CaNF (C2/m) was studied in r2SCAN meta-GGA, where its volume of the unit cell (Z = 12) equals 511.2 Å³. MgHg3Te4 (P-43m) was studied in r²SCAN+rVV10, where its volume of the unit cell (8 atoms) equals 275.3 Å³ and its volume per atom equals 34.41 Å³. Within r2SCAN meta-GGA, AgHg2AlS4 (I-42m) is found to have a volume of the unit cell (16 atoms) of 376.6 Å³ and a volume per atom of 23.54 Å³. BaSr3La2O6 (C2) was studied in DFT (PBEsol), where its volume of the unit cell equals 413.9 Å³, its number of atoms in the cell equals 24 and its volume per atom equals 17.25 Å³.